DFT results

## NiCrO4·H2O (space group C2/c)
r2SCAN+U results
total magnetic moment per formula unit: 0.00 μB